According to PET-MAD-S 1.6 (machine-learned potential), Pd2TiZn in I4/mmm, #139 has a bulk modulus of 144 GPa. According to DFT-r2SCAN, RbAu2Pb2 in C2/m has a cell volume per atom of 30.9 A^3/atom. According to DFT (LDA), a Zn_{Cu} center in Cu4Nb4Si4Ta in I4/m, #87 (1 in 8) (remark: doubtful: it includes the strain energy of another functional's geometry) has a substitution energy E_sub of 0.22 eV. Experiment gives Mo3Si (Pm-3n) a superconducting temperature of 1.3 K. According to DFT-r2SCAN, Cr3Si-type trimolybdenum silicide has an electron–phonon mass-enhancement parameter λ of 0.43, a partial λ of the lowest three phonon branches relative to λ_tot of 9 %, a superconducting transition temperature of 0.77 K, a superconducting Tc from anisotropic theory of 0.85 K, a Tc (McMillan) of 0.86 K and a critical temperature Tc estimated with the Allen–Dynes equation of 0.87 K. At the DFT-r2SCAN level, LaMnOSb in P4/nmm, #129 (at 300 K) shows a cubic anharmonic force as a percentage of the harmonic force at classical thermal displacements of 17, a four-phonon percentage of the total scattering rate of heat-carrying phonons of 7 and a percentage of κ_lat carried by phonon coherences of 1. According to r2SCAN+SOC, a Pb_{In} center (3-fold site) in Ba3In5 in P6_3/mmc, #194 (1 in 20) has a near-Fermi-level density of states (DOS, window half-width ≈ 0.4 eV) of 0.465 states/eV per atom. At the DFT-HSE06 level, Br6CeHg2In3 in C2/m, #12 shows a magnitude of the largest Ce magnetic moment within atomic spheres of 0.99 μ_B. According to DFT (LDA), Al2InNP2 in I-4m2, #119 (+1.5% shear strain between [100] and [001]) has a calculated VBM–CBM gap of 0.19 eV. At the r2SCAN+U level, BaCoO6Pu in P-31c, #163 shows a Js of 0.086 T. At the r2SCAN+rVV10 level, Fm-3m Li2O(111) on Pm-3m BaSnO3(110) shows an ideal work of separation of 0.586 J m-2, a minimum interfacial distance of 1.88 Å and a potential step due to the interface dipole of -0.675 eV. At the r2SCAN+SOC level, CaYCuSe2S in Cmcm shows an equilibrium electron-hole pair density of the undoped crystal at 600 K of 2.2e+14 per cm³ and an equilibrium electron-hole pair density of the undoped crystal at 900 K of 3.3e+16 per cm³. According to DFT-r2SCAN, a (01-12)-oriented surface of keithconnite (Pd20Te7) has a work function of 4.74 eV.